Compound & Space group & Functional & Remark & Net magnetic moment [μB per formula unit] \\
\hline
orthorhombic Ba5Sb2O2 & Ima2, no. 46 & DFT (r2SCAN) & - & 0.00 \\
trigonal Mn7As8 & P-3m1, no. 164 & DFT (r2SCAN) & - & 23.87 \\
monoclinic Cd3LiCsO4 & Pm, no. 6 & DFT (r2SCAN) & - & 0.00 \\
rhombohedral Sn2CaAs2 & R-3m, no. 166 & DFT (r2SCAN) & - & 0.00 \\
Eu7Tl3C2 & Cmmm & PBE+U & another spin order may be lower & 50.98 \\
tetragonal GaMg2CuSe4 & I-42m, no. 121 & r²SCAN+rVV10 & - & 0.00 \\
orthorhombic Pd3Ni2Fe & Cmmm, no. 65 & DFT (r2SCAN) & - & 6.09 \\
orthorhombic Al2SrBaGe2N6 & Pmc21, no. 26 & hybrid DFT (HSE06) & - & 0.00 \\
tetragonal RuTiBa2O6 & I4/mmm, no. 139 & hybrid DFT (HSE06) & another spin order may be lower & 2.0 \\
orthorhombic Pu2SrSe4 & Cmcm, no. 63 & r²SCAN+rVV10 & - & 5.00 \\
tetragonal Ni4Co5 & I4/mmm, no. 139 & DFT (r2SCAN) & - & 11.78 \\
trigonal Fe2V & P-3m1, no. 164 & RPBE & another spin order may be lower & 2.13 \\
tetragonal YbNaTeBr & P4/mmm, no. 123 & r²SCAN+rVV10 & - & 0.00 \\
La6InSn & P4/mmm & DFT (r2SCAN) & - & 1.47 \\
CoNi3B2 & Fmm2 & DFT (LDA) & other calculations of this phase find no net moment & 0.57 \\
pyrargyrite (Ag3SbS3) & - & r²SCAN+rVV10 & - & 0.00 \\
awaruite (FeNi3) & - & WC & - & 4.78 \\
Gd2Mn2O7 & C2/m & DFT (r2SCAN) & another spin order may be lower & 20.00 \\
rhombohedral OsNaO3 & R-3c, no. 167 & DFT-PBEsol & - & 0.00 \\
monoclinic RuZnSr2O6 & P21/c, no. 14 & DFT (r2SCAN) & - & 2.0 \\
tetragonal Ni7Li2Si3 & I4/mmm, no. 139 & DFT (LDA) & - & 0.00 \\
Mo3MnGa2C2 & P3m1 & SOGGA & - & 1.84 \\
trigonal SrGeTeO6 & P312, no. 149 & r²SCAN+rVV10 & - & 0.00 \\
Hg8Cd7TiTe8S8 & P1 & r²SCANh & - & 2.00 \\
tetragonal Pt5V4Nb6 & P42/mnm, no. 136 & DFT-PBE & - & 0.00 \\
monoclinic Co3FeV2 & C2, no. 5 & DFT (r2SCAN) & doubtful; another spin order may be lower & 5.02 \\
tetragonal Cr2LuLiO8 & I-4, no. 82 & DFT (r2SCAN) & - & 0.00 \\
tetragonal Ni2Cu2Ti & I4/mmm, no. 139 & r²SCAN+rVV10 & - & 0.31 \\
Sr4AgTe5 & P3m1 & DFT (r2SCAN) & the magnetic order is undecided & 0.37 \\
monoclinic Be8Zn2Se7S3 & P2, no. 3 & r²SCAN+rVV10 & - & 0.00 \\
monoclinic Ga2MgGe2O8 & P21/c, no. 14 & DFT (r2SCAN) & - & 0.00 \\
rhombohedral MnAg2SeO6 & R3, no. 146 & LAK & another spin order may be lower & 3.0 \\